Simulation summary

triclinic Cr1 O24 P6 W3 (space group #1) by r²SCAN+U → absolute local spin moment on Cr including SOC 2.42 μB, absolute local spin moment on W including SOC 0.42 μB, total spin moment M_spin with spin–orbit coupling (SOC) 0.13 μB per formula unit
Np(PO4)Cl (space group C2/m) by r2SCAN meta-GGA → absolute local spin moment on Np including SOC 2.46 μB
trigonal Cd2 Eu1 Sn2 Sr1 (space group #156) by r2SCAN meta-GGA → absolute local spin moment on Eu including SOC 6.87 μB
tetragonal Bi2 Ge2 Mn1 Pt7 (space group #139) by r2SCAN meta-GGA → absolute local spin moment on Mn including SOC 4.04 μB
monoclinic Cl6 Sn1 V2 (space group #12) by r²SCAN+U+rVV10 → absolute local spin moment on V including SOC 2.49 μB
Ba2LuUO6 (space group Fm-3m) by r²SCAN+U → absolute local spin moment on U including SOC 0.83 μB
orthorhombic Na1 Np2 O8 Sc1 (space group #65) by r2SCAN meta-GGA → absolute local spin moment on Np including SOC 0.86 μB
Ni2PtF8 (space group C2/m) by r²SCAN+U → absolute local spin moment on Ni including SOC 1.73 μB
orthorhombic Ce1 Ni2 Sn1 (space group #51) by r2SCAN meta-GGA → absolute local spin moment on Ce including SOC 0.74 μB
rhombohedral Fe1 Ni3 O24 P6 Sn2 (space group #146) by r²SCAN+U → absolute local spin moment on Fe including SOC 3.94 μB, total spin moment M_spin with spin–orbit coupling (SOC) 2.00 μB per formula unit
YbNi3Ga2 (space group P6/mmm) by r2SCAN meta-GGA → absolute local spin moment on Yb including SOC 0.16 μB, total spin moment M_spin with spin–orbit coupling (SOC) 0.15 μB per formula unit
Pu3TeCl7 (space group P3m1) by r²SCAN+rVV10 → absolute local spin moment on Pu including SOC 4.57 μB, total spin moment M_spin with spin–orbit coupling (SOC) 14.58 μB per formula unit